DFT results

Compound, Symmetry, Method, Result
PZT 50/50 (Pb2ZrTiO6), P4mm, AM05, unit cell volume (10 atoms) 135.0 Å³
FeV2N3, P-6m2, r²SCAN, volume of the conventional unit cell (12 atoms) 101.6 Å³
potassium hypochromate (K3CrO4), Fmm2, HSE06, unit cell volume (Z = 4) 568.6 Å³
HgZn3Se3Te, R3m, mBEEF, unit cell volume (hexagonal axes) 626.2 Å³; number of formula units Z 3
Ca2NI, R-3m, PET-OMat-S+D3(BJ) (machine-learned potential), unit-cell volume (hexagonal axes) 265.8 Å³; number of atoms in the cell 12
Pt2Pd3, Immm, MACE-MPA-0 (machine-learned potential), unit cell volume 154.4 Å³; number of atoms in the cell 10
Hf2TiTaN, P4/mmm, HSE06, cell volume (5 atoms) 82.41 Å³
SrYCuS3, P21/m, PBEsol, unit-cell volume 261.9 Å³; number of atoms in the cell 12
TiRu5Si4, P4/mmm, MACE-MPA-0 (machine-learned potential), volume of the conventional unit cell 129.1 Å³; number of formula units Z 1; volume per atom 12.91 Å³
CdCu2SiSe4, I-42m, r2SCAN+rVV10, cell volume V (Z = 2) 353.2 Å³
Y2Ru4IrB4, Fmmm, r²SCAN, volume of the conventional unit cell 601.5 Å³; number of formula units Z 4; volume per atom 13.67 Å³
LiLaS2, R-3m, r²SCAN, "unit cell volume (hexagonal axes, 12 atoms) 277.3 Å³"
Li3V2O5, P21/m, r2SCAN+U, cell volume V (20 atoms) 174.2 Å³
SrRhZn, P4/nmm, r2SCAN+rVV10, unit-cell volume 131.0 Å³; number of atoms in the cell 6
cadmium selenide (CdSe), P63/mmc, LDA, unit cell volume 87.87 Å³; number of atoms in the cell 4
rhombohedral lead metaniobate, R3m, r²SCAN, unit cell volume (hexagonal axes) 1115 Å³; number of atoms in the cell 81; volume per atom 13.77 Å³
In2PAs, Cm, GFN1-xTB (tight binding), cell volume 218.0 Å³; number of formula units Z 2
SrMoS3, Pm-3m, r²SCAN, conventional cell volume (5 atoms) 107.4 Å³
ZrPb4Ge5, I-4, r²SCAN, volume of the conventional unit cell (20 atoms) 628.7 Å³; volume per atom 31.43 Å³
MoRh3Zn2, P4/mmm, PET-OMAD-S (machine-learned potential), unit-cell volume 81.16 Å³; number of formula units Z 1
Sr4CaZn, P4/mmm, PET-OMAD-S (machine-learned potential), cell volume 249.3 Å³; number of formula units Z 1
TiVCoB2, Cmmm, r²SCAN, conventional cell volume (20 atoms) 199.0 Å³
PoS2, C2/m, r2SCAN+rVV10, conventional cell volume (Z = 2) 161.6 Å³; volume per atom 26.93 Å³
CuSn3O4, Fmm2, PBE+D3(BJ), volume of the unit cell (Z = 4) 544.2 Å³